DFT results

We ran rev-vdW-DF2 on a 2D form of 2H-WS2 (1 layer) and found that its cleavage energy Ecl is 0.4 J/m². When Ta2O3 (R-3) (no spin) is calculated with DFT-PBE, the calculated smallest valence-to-conduction band separation at the same k-point is 0.60 eV. When Cu2SrGe2 (I4/mmm) is calculated with DFT-PBEsol, the bulk elastic modulus is 82 GPa. When Ga5Sr3 (P-62m) is calculated with DFT (r2SCAN), the theoretical density is 4.82 g/cc, the formation energy with respect to competing phases is 169 meV atom⁻¹, the crystal binding energy relative to isolated atoms is 2.86 eV per atom and the density of states at the Fermi energy is 0.51 per eV per atom. We ran DFT-PBEsol on In2SbAs (P-4m2) and found that its mean atomic volume is 31 Å3/atom. When Hf3B6H (R3) (no spin) is calculated with DFT (r2SCAN), the calculated band gap is 0.0 eV. We ran DFT (LDA) on neutral mercury on the zinc site in ZnHgCd2Te4 (P3m1) (32-atom cell, from the pure elements) (remark: doubtful: it includes the strain energy of another functional's geometry) and found that its formation energy E_f is 0.3 eV. We ran DFT-PBEsol on Rh2AgRu (P3m1) and found that its theoretical density is 12.09 g/cc, its average nearest-neighbor distance ⟨dNN⟩ is 2.635 Å, its unit-cell parameter a is 2.709 Å, its cell parameter along the c axis is 8.966 Å and its average nearest-neighbor distance at the 12-coordinate Rh site is 2.699 Å.